YOF (P4/nmm) | MACE-MPA-0 (machine-learned potential) | cell volume (Z = 2) 72.91 Å³
Cu2ZnSiTe2Se2 (C2) | r2SCAN+rVV10 | cell volume (16 atoms) 374.6 Å³ | volume per atom 23.41 Å³
monoclinic Sc<sub>3</sub>LaAs<sub>4</sub>Se<sub>4</sub> (Pm, monoclinic) | r2SCAN | cell volume (Z = 1) 257.0 Å³
monoclinic Cs-K-Ag-Bi compound CsK<sub>3</sub>Ag<sub>2</sub>Bi<sub>2</sub> (Pm, monoclinic) | PBE+D3(BJ) | cell volume 287.2 Å³ | number of atoms in the cell 8
hexagonal francium yttrium oxide (FrYO<sub>2</sub>) (P6<sub>3</sub>/mmc, hexagonal) | HSE03+SOC | cell volume (Z = 2) 152.7 Å³
skutterudite Co<sub>2</sub>Ge<sub>3</sub>Te<sub>3</sub> (R-3, rhombohedral) | r2SCAN | cell volume (hexagonal axes, 96 atoms) 1988 Å³ | volume per atom 20.71 Å³
rhombohedral Li<sub>6</sub>SbBi (R-3m, rhombohedral) | PBE | cell volume (hexagonal axes) 442.4 Å³ | number of atoms in the cell 24
monoclinic thallium copper titanium telluride (Tl<sub>2</sub>Cu<sub>2</sub>TiTe<sub>4</sub>) (C2/m, monoclinic) | r2SCAN+rVV10 | cell volume 472.9 Å³ | number of formula units Z 2
tetragonal calcium indium silicide (CaIn<sub>2</sub>Si<sub>2</sub>) (P4mm, tetragonal) | PBE+D3 | cell volume (5 atoms) 137.5 Å³ | volume per atom 27.50 Å³
triclinic Ge<sub>6</sub>TeSe<sub>2</sub>S<sub>3</sub> (P1, triclinic) | PBEsol | cell volume 258.3 Å³ | number of atoms in the cell 12 | volume per atom 21.53 Å³
Pt2Al3 (P-3m1) | HSE06 | cell volume 79.55 Å³ | number of atoms in the cell 5
zinc-blende gallium mononitride (F-43m, cubic) | r2SCAN+D3(BJ) | cell volume (Z = 4) 92.86 Å³
tetragonal YSbO<sub>4</sub> (I4<sub>1</sub>/a, tetragonal) | r2SCAN | cell volume 301.9 Å³ | number of atoms in the cell 24
tetragonal cadmium gallium tin arsenide (CdGa<sub>2</sub>SnAs<sub>4</sub>) (I-42m, tetragonal) | PBEsol | cell volume 405.8 Å³ | number of atoms in the cell 16 | volume per atom 25.36 Å³
rhombohedral VNa<sub>2</sub>NO<sub>6</sub> (R32, rhombohedral) | PBEsol | cell volume (hexagonal axes) 411.4 Å³ | number of atoms in the cell 30 | volume per atom 13.71 Å³
hexagonal Fe<sub>2</sub>PI (P-6m2, hexagonal) | revPBE | cell volume (4 atoms) 73.39 Å³
monoclinic molybdenum diphosphide (MoP<sub>2</sub>) (C2/m, monoclinic) | WC | cell volume (Z = 4) 174.3 Å³ | volume per atom 14.53 Å³
rock-salt AgCl (Fm-3m) | PBEsol | cell volume 161.2 Å³ | number of atoms in the cell 8
2H-lead diiodide | r2SCAN+rVV10 | cell volume 127.1 Å³ | number of formula units Z 1
trigonal praseodymium cadmium antimonide (Pr<sub>2</sub>Cd<sub>3</sub>Sb<sub>4</sub>) (P3m1, trigonal) | r2SCAN+rVV10 | cell volume 280.0 Å³ | number of atoms in the cell 9
orthorhombic tristrontium diarsenide (Sr<sub>3</sub>As<sub>2</sub>) (Immm, orthorhombic) | r2SCAN | cell volume (10 atoms) 404.5 Å³
orthorhombic cobalt phosphoselenide (CoPSe) (Pbca, orthorhombic) | r2SCAN | cell volume 353.2 Å³ | number of atoms in the cell 24
CrFe2Pd2 (I4/mmm) | HSE06 (remark: doubtful) | cell volume 145.1 Å³ | number of formula units Z 2
orthorhombic sodium cadmium vanadium oxide (NaCdVO<sub>4</sub>) (Cmcm, orthorhombic) | r2SCAN | cell volume 374.1 Å³ | number of atoms in the cell 28
rhombohedral ScHfCuAl3 (No. 160) | r2SCAN | cell volume (hexagonal axes) 300.8 Å³ | number of atoms in the cell 18
tetragonal Au-Ag-In compound AuAgIn<sub>4</sub> (P4/mmm, tetragonal) | HSE06 | cell volume (6 atoms) 144.9 Å³
monoclinic strontium copper hafnium selenide (Sr<sub>2</sub>Cu<sub>2</sub>HfSe<sub>5</sub>) (C2/m, monoclinic) | r2SCAN | cell volume 468.2 Å³ | number of formula units Z 2
orthorhombic iron rhenium fluoride (FeReF<sub>7</sub>) (Fmmm, orthorhombic) | r2SCAN+U+rVV10 | cell volume 1017 Å³ | number of atoms in the cell 72
monoclinic Cu-Ag compound CuAg (P2<sub>1</sub>/m, monoclinic) | MACE-MPA-0 (machine-learned potential) (remark: doubtful) | cell volume 60.34 Å³ | number of atoms in the cell 4
trigonal TiW<sub>3</sub>C<sub>2</sub>Si<sub>2</sub> (P3m1, trigonal) | MS0 | cell volume 101.8 Å³ | number of formula units Z 1 | volume per atom 12.73 Å³
cubic perovskite cesium cadmium tribromide (Pm-3m, cubic) | SCAN | cell volume 168.7 Å³ | number of atoms in the cell 5 | volume per atom 33.74 Å³
orthorhombic barium iron selenide (BaFe<sub>2</sub>Se<sub>3</sub>) (Pnma, orthorhombic) | r2SCANh | cell volume (24 atoms) 616.8 Å³